Formula  Symmetry  Case  measured  Theory  Remark  Result
amorphous Sb33Te52Se15  -  -  -  r2SCAN+rVV10  a learned potential made the glass  gravimetric density 5.726 g/cc; elastic modulus 19.6 GPa; mean coordination number 2.63; mean bond length ⟨d⟩ 2.837 Å; formation energy -0.0257 eV per atom
tetragonal CsK₂PaF₈  I4̄m2  -  -  DFT-r2SCAN  -  formation energy relative to the convex hull 27 meV per atom; atomisation energy per atom 4.95 eV per atom; volumetric mass density 4.32 g/cc; heat of formation with spin-orbit effects included -3.640 eV per atom
tetragonal Tl₂CuF₄  I4/mmm  -  -  DFT-r2SCAN  -  enthalpy of formation -1.90 eV per atom
rhombohedral vanadium diiodide  R3̄m  -  VI2 (CdI2 type, P-3m1): formation enthalpy -63 kcal/mol (298 K); VI2 (P-3m1): density 5.25 g/cm³ (X-ray density)  r2SCAN+U+rVV10  -  formation energy relative to the convex hull 0.0 meV per atom; volumetric mass density 5.17 g/cc; heat of formation with spin-orbit effects included -0.755 eV per atom
tetragonal Zr₄Fe₄Si₇  I4/mmm  -  -  DFT-r2SCAN  -  shear elastic modulus 116 GPa; Young's modulus E 280 GPa; ν 0.21; volumetric mass density 6.06 g/cc; K 158 GPa; universal anisotropy index (5G_V/G_R + K_V/K_R − 6) 0.12
orthorhombic K₃B₃O₄(OH)₄·2H₂O  Cmc2₁  -  -  DFT-r2SCAN  -  d_NN(H–O) 0.98 Å; d_NN(B–O) 1.36 Å; d_NN(K–O) 2.60 Å
tetragonal FeCo₂Ni  I4̄m2  -  -  r2SCAN + SOC  -  orbital magnetic moment of nickel with spins along c 0.039 μ_B; Ni orbital magnetic moment (spin quantization axis along a) 0.035 μ_B
cubic Mg₄Be₆O(PO₄)₆  P23  (211)-oriented surface  -  DFT-r2SCAN  -  γ_surf 0.80 J/m²
monoclinic Sr₂Ag₃Au  Cm  (001)-oriented surface, terminated by SrAg over Ag  -  DFT-r2SCAN  -  workfunction 2.73 eV
tetragonal CdAl₄Sb₄S  I4̄  -  -  r2SCAN+rVV10  -  bulk elastic modulus 56 GPa
monoclinic ScNb₂O₆  P2₁/c  -  -  optB88-vdW  -  N(E) within ~0.4 eV of E_F 0.409 states/eV per atom
triclinic Sn₈Ge₇Si  P1  Al_{Ge} center (site 6 of 7), 1 in every 14 substituted  -  HISS  -  N(E) within ~0.4 eV of E_F 0.108 states/eV per atom